Simulation summary

r²SCAN gives NaEu$_{3}$Ti$_{4}$O$_{12}$ (No. 6) a mean atomic volume of 11.6 A^3/atom.
r²SCAN predicts that Sr$_{2}$Pd$_{6}$AsTe (No. 59) has a mean atomic volume of 21.5 A^3/atom.
r²SCAN predicts that La$_{2}$MnAl$_{3}$ (No. 166) has a mean atomic volume of 22.4 A^3/atom.
r²SCAN predicts that Y$_{6}$Co$_{2}$Ga (No. 71) has a mean atomic volume of 24.9 A^3/atom.
GGA-PBEsol gives Mg$_{3}$La$_{3}$Pt$_{2}$Pd (No. 189) (biaxially strained by +0.5% in the (0001) plane) a mean atomic volume of 22.9 A^3/atom.
r²SCAN predicts that BaCaPd2Zn2 (P-3m1) has a mean atomic volume of 23.6 A^3/atom.
OFR2 gives ZrPdGe (P63mc) a mean atomic volume of 17.5 A^3/atom.
r²SCAN predicts that La$_{6}$CoPtIn$_{2}$ (No. 2) has a mean atomic volume of 32.7 A^3/atom.